First-principles data

Compound	Space group	Functional	Result
V4GaAl	Cmmm	r²SCAN	unsigned quadrupole coupling constant (QCC) of Al 7.96 MHz; highest zero-field quadrupole resonance frequency of the Al nuclei 2.38 MHz
C16H17NO2S	P21, monoclinic	r2SCAN+rVV10	unsigned quadrupole coupling constant (QCC) of S 5.99 MHz; highest zero-field quadrupole resonance frequency of the S nuclei 3.04 MHz
AlGaBaO4	C2, monoclinic	r²SCAN	unsigned quadrupole coupling constant (QCC) of Ga 13.4 MHz; highest zero-field quadrupole resonance frequency of the Ga nuclei 7.36 MHz; principal component of the electric field gradient at the aluminum site 0.80 ×10²¹ V/m²; ηQ(Al) 0.19; unsigned quadrupole coupling constant (QCC) of Al 2.84 MHz; highest zero-field quadrupole resonance frequency of the Al nuclei 0.847 MHz
Zr8NS2	C2/m	r²SCAN	unsigned quadrupole coupling constant (QCC) of S 4.71 MHz; highest zero-field quadrupole resonance frequency of the S nuclei 2.70 MHz
AlCrMn2	P4/mmm, tetragonal	r²SCAN	unsigned quadrupole coupling constant (QCC) of Cr 3.17 MHz; highest zero-field quadrupole resonance frequency of the Cr nuclei 1.59 MHz; principal component of the electric field gradient at the aluminum site -0.94 ×10²¹ V/m²; ηQ(Al) 0.00; unsigned quadrupole coupling constant (QCC) of Al 3.32 MHz; highest zero-field quadrupole resonance frequency of the Al nuclei 0.997 MHz